{"formula": "Si0.58B0.42Ox glass", "xc": "r²SCAN+rVV10", "remark": "a learned potential made the glass; the cells have voids; this method failed its lab check; its conductivities tend to be low", "AF thermal conductivity at 100 K [W/m-K]": 0.377, "AF thermal conductivity at 150 K [W/m-K]": 0.516, "AF thermal conductivity at 200 K [W/m-K]": 0.618, "AF thermal conductivity at 250 K [W/m-K]": 0.694, "AF thermal conductivity at 400 K [W/m-K]": 0.841, "AF thermal conductivity at 500 K [W/m-K]": 0.900}
{"formula": "Al0.54Na0.25P0.11Si0.1Ox glass", "xc": "r²SCAN+rVV10", "remark": "a learned potential made the glass; this method failed its lab check; its conductivities tend to be low", "AF thermal conductivity at 600 K [W/m-K]": 1.13}
{"formula": "B–C–N glass (61 at.% B, 31 at.% C and 8 at.% N, 1.539 g/cm3)", "xc": "r²SCAN+rVV10", "remark": "a learned potential made the glass; this method failed its lab check; its conductivities tend to be low", "AF thermal conductivity at 600 K [W/m-K]": 1.53}
{"formula": "Ge–Sb–Se glass (17 at.% Ge, 27 at.% Sb and 56 at.% Se)", "xc": "r²SCAN+rVV10", "remark": "a learned potential made the glass; this method failed its lab check; its conductivities tend to be low", "AF thermal conductivity at 100 K [W/m-K]": 0.144, "AF thermal conductivity at 150 K [W/m-K]": 0.152, "AF thermal conductivity at 200 K [W/m-K]": 0.156, "AF thermal conductivity at 250 K [W/m-K]": 0.157, "AF thermal conductivity at 400 K [W/m-K]": 0.159, "AF thermal conductivity at 500 K [W/m-K]": 0.160}
{"formula": "Al-Y-Sr-O-N glass (cation ratio Al:Y:Sr = 54:32:14, N/(N+O) = 0.12)", "xc": "r²SCAN+rVV10", "remark": "a learned potential made the glass; this method failed its lab check; its conductivities tend to be low", "AF thermal conductivity at 600 K [W/m-K]": 1.02}
{"formula": "Si-Al-O-N glass (cation ratio Si:Al = 58:42, N/(N+O) = 0.47)", "xc": "r²SCAN+rVV10", "remark": "a learned potential made the glass; this method failed its lab check; its conductivities tend to be low", "AF thermal conductivity at 600 K [W/m-K]": 1.65}
{"formula": "Si–Te glass (21 at.% Si and 79 at.% Te)", "xc": "r²SCAN+rVV10", "remark": "a learned potential made the glass; this method failed its lab check; its conductivities tend to be low", "AF thermal conductivity at 100 K [W/m-K]": 0.107, "AF thermal conductivity at 150 K [W/m-K]": 0.111, "AF thermal conductivity at 200 K [W/m-K]": 0.113, "AF thermal conductivity at 250 K [W/m-K]": 0.114, "AF thermal conductivity at 400 K [W/m-K]": 0.115, "AF thermal conductivity at 500 K [W/m-K]": 0.116}
{"formula": "Hf-Zr-Al-O-N glass (cation ratio Hf:Zr:Al = 48:31:21, N/(N+O) = 0.07)", "xc": "r²SCAN+rVV10", "remark": "a learned potential made the glass; this method failed its lab check; its conductivities tend to be low", "AF thermal conductivity at 100 K [W/m-K]": 0.407, "AF thermal conductivity at 150 K [W/m-K]": 0.583, "AF thermal conductivity at 200 K [W/m-K]": 0.718, "AF thermal conductivity at 250 K [W/m-K]": 0.817, "AF thermal conductivity at 400 K [W/m-K]": 0.979, "AF thermal conductivity at 500 K [W/m-K]": 1.03}
{"formula": "amorphous As21Se79", "xc": "r²SCAN+rVV10", "remark": "a learned potential made the glass; this method failed its lab check; its conductivities tend to be low", "AF thermal conductivity at 600 K [W/m-K]": 0.136}
{"formula": "HfYMgOx glass (Hf:Y:Mg = 80:11:9)", "xc": "r²SCAN+rVV10", "remark": "a learned potential made the glass; this method failed its lab check; its conductivities tend to be low", "AF thermal conductivity at 100 K [W/m-K]": 0.412, "AF thermal conductivity at 150 K [W/m-K]": 0.567, "AF thermal conductivity at 200 K [W/m-K]": 0.684, "AF thermal conductivity at 250 K [W/m-K]": 0.768, "AF thermal conductivity at 400 K [W/m-K]": 0.903, "AF thermal conductivity at 500 K [W/m-K]": 0.944}
{"formula": "Si–Te–S glass (15 at.% Si, 50 at.% Te and 35 at.% S)", "xc": "r²SCAN+rVV10", "remark": "a learned potential made the glass; the alloy has partly unmixed; this method failed its lab check; its conductivities tend to be low", "AF thermal conductivity at 100 K [W/m-K]": 0.120, "AF thermal conductivity at 150 K [W/m-K]": 0.129, "AF thermal conductivity at 200 K [W/m-K]": 0.133, "AF thermal conductivity at 250 K [W/m-K]": 0.136, "AF thermal conductivity at 400 K [W/m-K]": 0.140, "AF thermal conductivity at 500 K [W/m-K]": 0.141}
{"formula": "silicon-boron-nitrogen glass (48 at.% Si, 27 at.% B and 25 at.% N, 2.576 g/cm3)", "xc": "r²SCAN+rVV10", "remark": "a learned potential made the glass; this method failed its lab check; its conductivities tend to be low", "AF thermal conductivity at 600 K [W/m-K]": 1.05}
{"formula": "Al0.61Si0.39Ox glass", "xc": "r²SCAN+rVV10", "remark": "a learned potential made the glass; this method failed its lab check; its conductivities tend to be low", "AF thermal conductivity at 100 K [W/m-K]": 0.485, "AF thermal conductivity at 150 K [W/m-K]": 0.725, "AF thermal conductivity at 200 K [W/m-K]": 0.902, "AF thermal conductivity at 250 K [W/m-K]": 1.03, "AF thermal conductivity at 400 K [W/m-K]": 1.25, "AF thermal conductivity at 500 K [W/m-K]": 1.33}
{"formula": "Ge–Te–Se glass (14 at.% Ge, 50 at.% Te and 36 at.% Se)", "xc": "r²SCAN+rVV10", "remark": "a learned potential made the glass; the alloy has partly unmixed; this method failed its lab check; its conductivities tend to be low", "AF thermal conductivity at 600 K [W/m-K]": 0.130}
{"formula": "Ge–Si–Se glass (43 at.% Ge, 24 at.% Si and 33 at.% Se)", "xc": "r²SCAN+rVV10", "remark": "a learned potential made the glass; this method failed its lab check; its conductivities tend to be low", "AF thermal conductivity at 600 K [W/m-K]": 0.257}
{"formula": "a-H-C-B-N (27 at.% C, 20 at.% B and 18 at.% N, balance H, 2.820 g/cc)", "xc": "r²SCAN+rVV10", "remark": "a learned potential made the glass; the glass is under strong stress; this method failed its lab check; its conductivities tend to be low", "AF thermal conductivity at 600 K [W/m-K]": 2.69}
{"formula": "Ta0.5Ti0.3Nb0.2Ox glass", "xc": "r²SCAN+rVV10", "remark": "a learned potential made the glass; this method failed its lab check; its conductivities tend to be low", "AF thermal conductivity at 100 K [W/m-K]": 0.379, "AF thermal conductivity at 150 K [W/m-K]": 0.519, "AF thermal conductivity at 200 K [W/m-K]": 0.618, "AF thermal conductivity at 250 K [W/m-K]": 0.691, "AF thermal conductivity at 400 K [W/m-K]": 0.815, "AF thermal conductivity at 500 K [W/m-K]": 0.856}
{"formula": "amorphous Sb33Ge31S36", "xc": "r²SCAN+rVV10", "remark": "a learned potential made the glass; this method failed its lab check; its conductivities tend to be low", "AF thermal conductivity at 600 K [W/m-K]": 0.189}
{"formula": "Zn0.5Ge0.3W0.2Ox glass", "xc": "r²SCAN+rVV10", "remark": "a learned potential made the glass; this method failed its lab check; its conductivities tend to be low", "AF thermal conductivity at 600 K [W/m-K]": 0.686}
{"formula": "ZrLaOx glass (Zr:La = 91:9)", "xc": "r²SCAN+rVV10", "remark": "a learned potential made the glass; this method failed its lab check; its conductivities tend to be low", "AF thermal conductivity at 100 K [W/m-K]": 0.488, "AF thermal conductivity at 150 K [W/m-K]": 0.697, "AF thermal conductivity at 200 K [W/m-K]": 0.844, "AF thermal conductivity at 250 K [W/m-K]": 0.946, "AF thermal conductivity at 400 K [W/m-K]": 1.10, "AF thermal conductivity at 500 K [W/m-K]": 1.15}
{"formula": "Ge–As–Se–S glass (15 at.% Ge, 11 at.% As, 55 at.% Se and 19 at.% S)", "xc": "r²SCAN+rVV10", "remark": "a learned potential made the glass; this method failed its lab check; its conductivities tend to be low", "AF thermal conductivity at 100 K [W/m-K]": 0.119, "AF thermal conductivity at 150 K [W/m-K]": 0.126, "AF thermal conductivity at 200 K [W/m-K]": 0.129, "AF thermal conductivity at 250 K [W/m-K]": 0.130, "AF thermal conductivity at 400 K [W/m-K]": 0.132, "AF thermal conductivity at 500 K [W/m-K]": 0.133}